Calculated properties

formula, space group, method, result
Sn5Cu6Y3, "Immm, no. 71", r2SCAN, imaginary part of the dielectric constant due to interband transitions at 0.5 eV 33; imaginary part of the dielectric constant due to interband transitions at 0.75 eV 31; imaginary part of the dielectric constant due to interband transitions at 1 eV 39; imaginary part of the dielectric constant due to interband transitions at 1.25 eV 36; imaginary part of the dielectric constant due to interband transitions at 1.5 eV 26; imaginary part of the dielectric constant due to interband transitions at 2 eV 21
Al3Co2Fe3, "R3m, no. 160", r2SCAN, crystallographic density Dx 6.58 g cm⁻³; ΔE vs. competing phases 112 meV atom⁻¹; cohesive energy Ec 4.53 eV atom⁻¹; total density of states (TDOS) at EF 0.31 per eV per atom
Nb3Ge2, "P4/mbm, no. 127", r2SCAN, Bader volume averaged over Nb sites 16.0 Å³; Bader volume averaged over Ge sites 17.9 Å³
La4Si2Sb, "I-42d, no. 122", r2SCAN, reflectivity at 450 nm 44 %; reflectivity at 550 nm 41 %; reflectivity at 633 nm 41 %; reflectivity at 650 nm 41 %